{"formula": "CaMoO4(001) (scheelite type) covered by Ag(001)", "xc": "r2SCAN+rVV10", "remark": "this method failed a lab check: a work of adhesion's change between two substrates", "work of interfacial separation per unit area [J m-2]": 0.50, "work of adhesion Wad (at most 2γ_metal) [J m-2]": 0.50, "Young–Dupré contact angle [degrees]": 128}
{"formula": "C3H2K2O5", "sg": "P21/c", "xc": "r2SCAN+rVV10", "stiffness coefficient c11 [GPa]": 48.7, "stiffness coefficient c12 [GPa]": 24.0, "stiffness coefficient c13 [GPa]": 21.4, "stiffness coefficient c22 [GPa]": 57.2, "stiffness coefficient c23 [GPa]": 19.3, "stiffness coefficient c33 [GPa]": 40.5}
{"formula": "K2NpO4 (potassium neptunium oxide)", "sg": "I4/mmm", "xc": "HSE", "calculated smallest direct gap [eV]": 3.59}
{"formula": "potassium strontium phosphate (KSrPO4)", "sg": "Pnma", "xc": "r2SCAN shifted to the HSE06 gap", "direct absorption onset at α = 1 μm⁻¹ [eV]": 7.71, "calculated absorption onset relative to the band gap [eV]": 0.61, "direct absorption onset at α = 10 μm⁻¹ [eV]": 8.63, "direct-transition absorption coefficient α(589 nm) [per μm]": 0.00, "photovoltaic efficiency limit of a 0.5 μm film from direct optical transitions [%]": 0.0}
{"formula": "TaNb6Ga intermetallic", "sg": "Pm-3", "xc": "r²SCAN", "density of states at the Fermi level [per eV per atom]": 0.74}
{"formula": "Y5Nb2O12 (yttrium niobium oxide)", "sg": "C2/m", "xc": "r²SCAN", "nearest-neighbour Nb–O distance [Å]": 1.95, "nearest-neighbour Y–O distance [Å]": 2.25}
{"formula": "In5PAs4", "sg": "Imm2", "xc": "PBEsol0", "remark": "doubtful: the k-mesh, or the interpolation on it, may be too coarse", "calculated band gap [eV]": 0.9}
{"formula": "Rb2K2SeS", "sg": "Pmn21", "xc": "CAM-B3LYP", "calculated min. direct gap [eV]": 5.701}
{"formula": "C22H26N4O4", "sg": "P-1", "xc": "r2SCAN+rVV10", "energy above the convex hull [meV per atom]": 156, "cohesive energy (E_coh) [eV/atom]": 4.87, "D_calc [g/cc]": 1.40}
{"formula": "TlCaCo2Cl8", "sg": "P-1", "xc": "HSE", "max abs(m) in Co atomic spheres [Bohr magnetons]": 2.73, "max abs(m) in Cl atomic spheres [Bohr magnetons]": 0.20}
{"formula": "Pb(111) on MgCO3(10−14) (calcite structure)", "xc": "r2SCAN+rVV10", "remark": "this method failed a lab check: a work of adhesion's change between two substrates", "work of interfacial separation per unit area [J m-2]": 0.29, "work of adhesion Wad (at most 2γ_metal) [J m-2]": 0.29, "Young–Dupré contact angle [degrees]": 112}
{"formula": "ZrTeSe2", "sg": "P21/m", "xc": "r2SCAN+rVV10", "⟨V_Bader⟩(Zr) [Å³]": 13.7, "⟨V_Bader⟩(Te) [Å³]": 34.3, "⟨V_Bader⟩(Se) [Å³]": 27.5}
{"formula": "C17H23NO4", "sg": "P1", "xc": "HSE", "calculated band gap [eV]": 5.2}
{"formula": "2H-tungsten disulfide", "sg": "P63/mmc", "case": "tungsten interstitial", "xc": "DD-RSH-CAM", "(0/-1) charge transition level above the VBM [eV]": 1.25, "(0/-1) charge transition level below the CBM [eV]": 0.37, "(-1/-2) charge transition level above the VBM [eV]": 1.61, "(-1/-2) charge transition level below the CBM [eV]": 0.01}
{"formula": "AuInTe2 (gold indium telluride)", "sg": "I-42m", "xc": "r²SCAN", "volume [Å3/atom]": 35}
{"formula": "ThPt3Si", "sg": "I4mm", "xc": "r²SCAN", "volume [Å3/atom]": 18}